Calculations on Mg2SnS4 (space group P4122) with r2SCAN with spin–orbit coupling yield a spin splitting of the valence band of 0.00 meV and a spin-splitting energy ΔE (CB) of 3 meV.
Calculations on C7H7NO4S (space group P21/c) with r2SCAN with spin–orbit coupling yield a spin splitting of the valence band of 0.00 meV, a valence-band spin-splitting strength αv of 0.00 eV Å, a spin-splitting energy ΔE (CB) of 0.00 meV and a spin-splitting parameter α of the conduction band of 0.00 eV Å.
Calculations on NaLiNb2O4 (space group P-3m1) with r2SCAN with spin–orbit coupling yield a spin splitting of the valence band of 0.00 meV, a valence-band spin-splitting strength αv of 0.00 eV Å, a spin-splitting energy ΔE (CB) of 0.00 meV and a spin-splitting parameter α of the conduction band of 0.00 eV Å.
With r2SCAN with spin–orbit coupling, we obtain for LuInBr6 (space group C2) a spin splitting of the valence band of 0.00 meV, a valence-band spin-splitting strength αv of 0.10 eV Å, a spin-splitting energy ΔE (CB) of 0.00 meV and a spin-splitting parameter α of the conduction band of 0.06 eV Å.
With r2SCAN with spin–orbit coupling, we obtain for ZnNbO3F (space group C2/m) a spin splitting of the valence band of 0.00 meV, a valence-band spin-splitting strength αv of 0.00 eV Å, a spin-splitting energy ΔE (CB) of 0.00 meV and a spin-splitting parameter α of the conduction band of 0.00 eV Å.
With r2SCAN with spin–orbit coupling, we obtain for NH4Li(NH3)4PNH2S3·NH3 (space group P-1) a spin splitting of the valence band of 0.00 meV, a valence-band spin-splitting strength αv of 0.00 eV Å, a spin-splitting energy ΔE (CB) of 0.00 meV and a spin-splitting parameter α of the conduction band of 0.00 eV Å.
With r2SCAN with spin–orbit coupling, we obtain for K3GaF6 (space group R-3) a spin splitting of the valence band of 0.00 meV, a valence-band spin-splitting strength αv of 0.00 eV Å, a spin-splitting energy ΔE (CB) of 0.00 meV and a spin-splitting parameter α of the conduction band of 0.00 eV Å.
Calculations on SnV4O12 (space group C2) with r2SCAN with spin–orbit coupling yield a spin splitting of the valence band of 0.00 meV and a spin-splitting energy ΔE (CB) of 17 meV.
With r2SCAN with spin–orbit coupling, we obtain for LiAg(NO3)2 (space group C2/c) a spin splitting of the valence band of 0.00 meV, a valence-band spin-splitting strength αv of 0.00 eV Å, a spin-splitting energy ΔE (CB) of 0.00 meV and a spin-splitting parameter α of the conduction band of 0.00 eV Å.
With r2SCAN with spin–orbit coupling, we obtain for InBr (space group I41/amd) a spin splitting of the valence band of 0.00 meV, a valence-band spin-splitting strength αv of 0.00 eV Å, a spin-splitting energy ΔE (CB) of 0.00 meV and a spin-splitting parameter α of the conduction band of 0.00 eV Å.
Calculations on K2Ag2ZrS4 (space group C222) with r2SCAN with spin–orbit coupling yield a spin splitting of the valence band of 11 meV and a spin-splitting energy ΔE (CB) of 0.00 meV.
With r2SCAN with spin–orbit coupling, we obtain for Fr2H2Se (space group C2/c) a spin splitting of the valence band of 0.00 meV, a valence-band spin-splitting strength αv of 0.00 eV Å, a spin-splitting energy ΔE (CB) of 0.00 meV and a spin-splitting parameter α of the conduction band of 0.00 eV Å.
Calculations on Ra2MgMoO6 (space group Fm-3m) with r2SCAN with spin–orbit coupling yield a spin splitting of the valence band of 0.00 meV, a valence-band spin-splitting strength αv of 0.00 eV Å, a spin-splitting energy ΔE (CB) of 0.00 meV and a spin-splitting parameter α of the conduction band of 0.00 eV Å.
With r2SCAN with spin–orbit coupling, we obtain for NaLiHfF6 (space group P-31c) a spin splitting of the valence band of 0.00 meV, a valence-band spin-splitting strength αv of 0.00 eV Å, a spin-splitting energy ΔE (CB) of 0.00 meV and a spin-splitting parameter α of the conduction band of 0.00 eV Å.
With r2SCAN with spin–orbit coupling, we obtain for KTl(CN)4 (space group I41/a) a spin splitting of the valence band of 0.00 meV, a valence-band spin-splitting strength αv of 0.00 eV Å, a spin-splitting energy ΔE (CB) of 0.00 meV and a spin-splitting parameter α of the conduction band of 0.00 eV Å.
With r2SCAN with spin–orbit coupling, we obtain for CaPbCdO2Cl2 (space group Cm) a spin splitting of the valence band of 29 meV, a spin-splitting energy ΔE (CB) of 96 meV and a spin-splitting parameter α of the conduction band of 0.43 eV Å.